First-principles data

Ti$_{3}$Ga$_{5}$ (Pmmm, orthorhombic) by GGA-PBEsol → unit cell volume (Z = 1) 121.4 Å³
MgZnO$_{2}$ (Cmmm, orthorhombic) by PBEsol+D3(BJ)+U → unit cell volume 188.1 Å³, number of formula units Z 4, volume per atom 11.76 Å³
In2HfS3 (P21/m) by r2SCAN meta-GGA → unit cell volume (Z = 2) 304.4 Å³, volume per atom 25.37 Å³
Pa$_{2}$VO$_{6}$ (C2/c, monoclinic) by r2SCAN+rVV10 → unit cell volume (Z = 4) 443.5 Å³
Bi$_{3}$SbSe$_{3}$Te$_{3}$ (R3m, rhombohedral) by rVV10 → unit cell volume (hexagonal axes) 971.8 Å³, number of atoms in the cell 30, volume per atom 32.39 Å³
famatinite-type Cu$_{3}$SbSe$_{4}$ by PET-OMat-S (machine-learned potential) → unit cell volume (Z = 2) 372.5 Å³, volume per atom 23.28 Å³
BaSrPtGaO2 (P4/nmm) by r2SCAN meta-GGA → unit cell volume (Z = 2) 229.0 Å³, volume per atom 19.08 Å³
GeIn$_{2}$Te$_{4}$ (R3m, rhombohedral) by r2SCAN+rVV10+SOC → unit cell volume (hexagonal axes, 21 atoms) 630.0 Å³
Pt$_{2}$Al$_{3}$ (P$\bar{3}$m1, trigonal) by r2SCAN meta-GGA → unit cell volume 79.70 Å³, number of atoms in the cell 5
Sc5SeS5 (P-1) by GGA-PBEsol (remark: doubtful: it relaxed to a cell whose proportions differ from the given one's by over 8%) → unit cell volume 207.8 Å³, number of formula units Z 1
Mo$_{3}$W (Pm$\bar{3}$n, cubic) by GGA-PBEsol → unit cell volume 125.4 Å³, number of formula units Z 2
SnSe (Pbca) by r2SCAN meta-GGA → unit cell volume 473.8 Å³, number of atoms in the cell 16, volume per atom 29.61 Å³
Ag$_{6}$InSn (P4/mmm, tetragonal) by PET-OMat-S (machine-learned potential) → unit cell volume 153.8 Å³, number of atoms in the cell 8
TiWAl$_{10}$ (P312, trigonal) by HSE06 hybrid DFT → unit cell volume (12 atoms) 187.3 Å³, volume per atom 15.61 Å³
Be$_{2}$CuGaTe$_{4}$ (I$\bar{4}$2m, tetragonal) by DFT-LDA → unit cell volume 377.4 Å³, number of atoms in the cell 16, volume per atom 23.59 Å³
Se$_{5}$S$_{3}$ (P1, triclinic) by PBEsol+D3(BJ) (remark: doubtful: it relaxed to a cell whose proportions differ from the given one's by over 8%) → unit cell volume (Z = 1) 189.6 Å³, volume per atom 23.70 Å³
zinc-blende AlAs (F-43m) by MACE-MPA-0 (machine-learned potential) → unit cell volume (Z = 4) 187.0 Å³
YbIn3 (Pm-3m) by r2SCAN+D4 → unit cell volume 96.36 Å³, number of formula units Z 1
Au$_{3}$In (P$\bar{3}$m1, trigonal) by PET-MAD-S 1.6 (machine-learned potential) (remark: doubtful: it relaxed to a cell whose proportions differ from the given one's by over 8%) → unit cell volume (4 atoms) 77.88 Å³
Ac$_{6}$CoPd$_{2}$ (P$\bar{6}$2m, hexagonal) by GGA-PBEsol → unit cell volume 268.7 Å³, number of atoms in the cell 9, volume per atom 29.86 Å³
LaBi2Te2I5 (C2/m) by HSE06+D3 → unit cell volume (Z = 4) 1471 Å³
Rb$_{3}$BiO$_{3}$ (P2$_{1}$3, cubic) by r2SCAN+rVV10 → unit cell volume (Z = 4) 654.9 Å³
Na2Ag2GeSn (P-6m2) by HSE06 hybrid DFT → unit cell volume 127.1 Å³, number of formula units Z 1, volume per atom 21.18 Å³
RbKO (F-43m) by r2SCAN meta-GGA → unit cell volume 283.1 Å³, number of formula units Z 4